Sr$_2$Br$_3$F$_{13}$ (No. 2), gap: own, wavelength: 589, thickness: 500; r²SCAN; calculated E$_P$ at the smallest direct gap 0.00 eV